Compound  Symmetry  Theory  Rigidity modulus [GPa]  Young modulus [GPa]
WRu5  P-62m  r2SCAN  197  494